First-principles data

formula, space group, case, theory, result
Ca2W3O8, Cm, at 600 K, r2SCAN+U, intragranular κ_lat along the a axis (grain size 100 nm) 2.3 W/(m K); lattice thermal conductivity along the b axis within a single 100 nm grain 4.1 W/(m K); lattice thermal conductivity along the c axis within a single 100 nm grain 4.3 W/(m K)
Sc₂AlB₃N₆, "P31m, trigonal", -, HSEsol, calculated bandgap energy 3.5 eV
I4/mmm TiH2(101) on P4/mmm MnPt(101), -, -, r2SCAN+rVV10, work of separation 2.56 J/m2; smallest cross-interface atomic separation 1.97 Å; contact potential -1.02 eV
InBi2Se4, Pbam, -, HSE06, electronic density of states near the Fermi level (within about 0.4 eV) 0.259 states/eV per atom
In(101) on Mg2SiO4(100) (olivine structure), -, -, r2SCAN+rVV10 with HSE06 band edges, barrier height ΦBn 2.80 eV
B4N3As, P3m1, +1.2% biaxial strain in the (0001) plane, HSE06, electronic density of states near the Fermi level (within about 0.2 eV) 0.074 states/eV per atom
La2Ni2GeP, P-6m2, -, r2SCAN, unscreened Drude ħω_p 2.92 eV; minimum unscreened ħω_p over polarizations 0.96 eV; position of the lowest plasmon resonance 14.08 eV; solar absorptance at zero transmittance 49 %; T_lum (film thickness 10 nm) 36 %; width of the energy range where the principal components of Re ε differ in sign 0.00 eV
La₂Pt₄AlSn₃, "P-4m2, tetragonal", -, r2SCAN, CIELAB lightness L* 74; CIELAB a* -6; CIELAB b* 8; C* 10
Cu₃AgCl₄, "I-42m, tetragonal", -, MACE-MPA-0 (machine-learned potential), c44 7.73 GPa; Poisson's ratio (Hill) 0.414
LaPdAl₂Ge, "I4mm, tetragonal", -, r2SCAN, CIELAB lightness L* 79; CIELAB a* 0.00; CIELAB b* 1; C* 1
Sr5CaBi4, C2/m, -, HSE06, calculated electronic band gap Eg with SOC included 0.10 eV
Fe₅Li, "P4/mmm, tetragonal", -, HSE06, magnetic moment per atom 2.5 μ_B/atom